Computed values

In$_{3}$As$_{2}$P (Cmc2$_{1}$, No. 36)
functional: PET-OMat-S+D3(BJ) (machine-learned potential)
unit cell volume (Z = 4): 660.8 Å³

Co$_{3}$Ru$_{2}$ (C2/m, No. 12)
functional: PBEsol
cell volume V: 114.1 Å³
number of formula units Z: 2

montroydite (HgO) (Pnma, No. 62)
functional: LDA
remark: doubtful: it relaxed to a cell whose proportions differ from the given one's by over 8%
cell volume: 114.3 Å³
number of formula units Z: 4

rocksalt PbSe
functional: r2SCAN+rVV10
unit-cell volume: 231.5 Å³
number of formula units Z: 4
volume per atom: 28.94 Å³

Zr$_{4}$YN$_{4}$ (I4/m, No. 87)
functional: PBEsol
unit cell volume: 246.2 Å³
number of atoms in the cell: 18
volume per atom: 13.68 Å³

ordered Cs$_{0.5}$Li$_{0.5}$AuCl$_{3}$ (I$\bar{4}$m2, No. 119)
functional: PBEsol+D3(BJ)
conventional cell volume (20 atoms): 531.5 Å³

SnS$_{2}$O$_{7}$ (Cc, No. 9)
functional: PBE
unit-cell volume: 716.4 Å³
number of atoms in the cell: 40
volume per atom: 17.91 Å³

Cd$_{4}$SeTe$_{3}$ (P$\bar{4}$m2, No. 115)
functional: Stillinger-Weber (force field)
unit cell volume: 258.7 Å³
number of formula units Z: 1

Lu6CoO12 (R-3)
functional: PBEsol
cell volume V (hexagonal axes): 688.2 Å³
number of formula units Z: 3
volume per atom: 12.07 Å³

Ca$_{3}$BN$_{3}$ (P4/mmm, No. 123)
functional: PBE
volume of the conventional unit cell: 104.2 Å³
number of atoms in the cell: 7

SnRh$_{7}$ (Fm$\bar{3}$m, No. 225)
functional: WC
volume of the unit cell: 459.5 Å³
number of formula units Z: 4

ordered BeI$_{1.5}$Br$_{0.5}$ (Cm, No. 8)
functional: r2SCAN+D3(BJ)
cell volume: 395.5 Å³
number of atoms in the cell: 12
volume per atom: 32.95 Å³

Zr$_{3}$Te (I$\bar{4}$, No. 82)
functional: PET-OMAD-S (machine-learned potential)
volume of the conventional unit cell: 710.7 Å³
number of atoms in the cell: 32

CsKPbF6 (P312)
functional: r2SCAN+rVV10
unit cell volume: 204.7 Å³
number of atoms in the cell: 9

MoSnN (P$\bar{1}$, No. 2)
functional: r2SCAN+rVV10
unit cell volume: 1383 Å³
number of atoms in the cell: 72
volume per atom: 19.21 Å³

Sn$_{2}$PdIr$_{2}$MnTi$_{2}$ (P$\bar{4}$m2, No. 115)
functional: PET-OMat-S (machine-learned potential)
unit cell volume (Z = 1): 126.7 Å³

NbMoRh2Al4 (P-4m2)
functional: r2SCAN
unit cell volume (8 atoms): 119.7 Å³
volume per atom: 14.96 Å³

SnS$_{2}$ (Pa$\bar{3}$, No. 205)
functional: HSE06
cell volume: 316.8 Å³
number of atoms in the cell: 12
volume per atom: 26.40 Å³

MoCoNiCu (I-4m2)
functional: PBE
unit cell volume: 96.92 Å³
number of atoms in the cell: 8

LiNa$_{2}$Te$_{3}$ (Cmcm, No. 63)
functional: PBEsol
unit cell volume: 701.3 Å³
number of atoms in the cell: 24

ordered GeZr$_{0.5}$Ti$_{0.5}$O$_{3}$ (I4mm, No. 107)
functional: LDA
cell volume (20 atoms): 253.1 Å³

Li2PdGa (F-43m)
functional: PBEsol
volume of the unit cell: 217.4 Å³
number of atoms in the cell: 16

GeGaSbSe$_{4}$ (I$\bar{4}$m2, No. 119)
functional: PBEsol
volume of the conventional unit cell: 326.0 Å³
number of formula units Z: 2

TlLaS$_{2}$ (R$\bar{3}$m, No. 166)
functional: MACE-MPA-0 (machine-learned potential)
cell volume V (hexagonal axes): 358.9 Å³
number of atoms in the cell: 12

Ge (C2/m, No. 12)
functional: LDA
unit cell volume: 364.0 Å³
number of atoms in the cell: 16

Ruddlesden–Popper Zr$_{2}$Ba$_{3}$O$_{7}$
functional: r2SCAN+rVV10
volume of the unit cell: 382.3 Å³
number of atoms in the cell: 24
volume per atom: 15.93 Å³

ordered ScIn$_{0.5}$Ga$_{0.5}$Al$_{2}$O$_{6}$ (P1, No. 1)
functional: PBEsol
cell volume V: 221.8 Å³
number of atoms in the cell: 20
volume per atom: 11.09 Å³

C$_{3}$H$_{5}$N$_{3}$S$_{2}$ (P1, No. 1)
functional: r2SCAN+D4
unit cell volume (Z = 1): 181.2 Å³
volume per atom: 13.94 Å³

GaZnIr$_{2}$ (Fm$\bar{3}$m, No. 225)
functional: TM
unit-cell volume: 216.6 Å³
number of atoms in the cell: 16

Sr2GeO4 (I4/mmm)
functional: PBEsol
volume of the conventional unit cell: 181.0 Å³
number of formula units Z: 2

GaBNP (P3m1, No. 156)
functional: PET-OMat-S (machine-learned potential)
volume of the unit cell: 48.19 Å³
number of formula units Z: 1

ZrZnCu$_{2}$Se$_{4}$ (I$\bar{4}$2m, No. 121)
functional: MACE-MPA-0 (machine-learned potential)
unit cell volume: 382.5 Å³
number of formula units Z: 2